Simulation summary

1. InGa₅N₆ [Cm, #8]: GFN1-xTB (tight binding) conventional cell volume 326.0 Å³, number of atoms in the cell 24
2. Fe₅Ti₉O₂₆ [P1̄, #2]: r2SCAN+U cell volume V (40 atoms) 417.6 Å³, volume per atom 10.44 Å³
3. ScZn₂SbS₆ [R3, #146]: r2SCAN+rVV10 unit cell volume (hexagonal axes) 594.4 Å³, number of formula units Z 3
4. Sn2Te3 [R-3m]: r2SCAN+rVV10 unit cell volume (hexagonal axes) 475.2 Å³, number of formula units Z 3
5. YC [Fm-3m]: PBEsol conventional cell volume (8 atoms) 127.4 Å³
6. LiBi [Fm3̄m, #225]: r2SCAN+rVV10 unit cell volume (8 atoms) 187.5 Å³
7. ordered Cd₀.₅Zn₀.₅S₀.₅Se₀.₅ [R3m, #160]: PBE unit cell volume (hexagonal axes) 297.8 Å³, number of atoms in the cell 12
8. MoGeSi [C2/c, #15]: optB88-vdW cell volume V 180.0 Å³, number of atoms in the cell 12, volume per atom 15.00 Å³
9. Cs₃SO₄Br [P4̄3m, #215]: MS2 unit cell volume (Z = 1) 278.7 Å³, volume per atom 30.97 Å³
10. Zn₃H₄Te₃ [R3̄c, #167]: r2SCAN volume of the conventional unit cell (hexagonal axes) 1301 Å³, number of atoms in the cell 60
11. Li₂AlGaTe₄ [I4̄, #82]: PET-OMat-S (machine-learned potential) cell volume V 491.6 Å³, number of formula units Z 2
12. delta-MoN [P63mc]: r2SCAN conventional cell volume (Z = 8) 160.6 Å³, volume per atom 10.04 Å³
13. NiPtPd8Bi2 [C2/m]: r2SCAN cell volume 385.8 Å³, number of formula units Z 2, volume per atom 16.08 Å³
14. CaIn₂Pb [P4/mmm, #123]: WC unit-cell volume (4 atoms) 106.2 Å³
15. ordered AlOBr₀.₅Cl₀.₅ [Pmm2, #25]: r2SCAN+rVV10 volume of the conventional unit cell (6 atoms) 93.36 Å³, volume per atom 15.56 Å³
16. Cs₂PtC₂ [P3̄m1, #164]: AM05 conventional cell volume 145.3 Å³, number of atoms in the cell 5
17. K₃BP₂ [P2₁/c, #14]: r2SCAN+rVV10 conventional cell volume (Z = 4) 712.6 Å³
18. AgMoF₈ [P2₁, #4]: r2SCAN+U unit cell volume 332.4 Å³, number of formula units Z 2
19. Ag₄CuAl₃ [P2/m, #10]: r2SCAN volume of the unit cell (8 atoms) 126.0 Å³
20. tetragonal Pt₂Si: rMS-RPBEl cell volume V (6 atoms) 91.92 Å³
21. Ti3ZnAl2 [P4/mmm]: HSE06 unit cell volume 94.85 Å³, number of atoms in the cell 6
22. MgCd₂HgTe₄ [Amm2, #38]: PET-OMat-S+D3(BJ) (machine-learned potential) volume of the unit cell 550.0 Å³, number of formula units Z 2
23. ordered Zn₀.₅Cd₁.₅As₂O₇ [C2, #5]: HSE06 unit cell volume (44 atoms) 586.0 Å³
24. C₆H₆ClN₅ [P2₁, #4]: r2SCAN+rVV10 volume of the unit cell 381.6 Å³, number of formula units Z 2
25. PbGe(AsO4)2 [C2/m]: r2SCAN cell volume (24 atoms) 319.2 Å³
26. ScZrCdZn [P4mm, #99]: r2SCAN+D3(BJ) unit cell volume (Z = 1) 78.26 Å³, volume per atom 19.56 Å³
27. Ni2ZnSnPb3 [Cm]: r2SCAN unit cell volume (Z = 2) 297.9 Å³
28. Cu₂HfGa [Fm3̄m, #225]: r2SCAN+rVV10 unit cell volume (Z = 4) 229.0 Å³
29. PbPdF₄ [I4/mcm, #140]: r2SCAN volume of the conventional unit cell 375.1 Å³, number of formula units Z 4
30. SrGa2Ge2 [P-3m1]: HSE12 unit-cell volume (5 atoms) 116.5 Å³, volume per atom 23.29 Å³
31. HgReCl6 [R3]: r2SCAN+rVV10 unit cell volume (hexagonal axes, Z = 3) 617.0 Å³
32. Y₂TiMoCSi₂ [Cm, #8]: HSE12+SOC cell volume (14 atoms) 247.4 Å³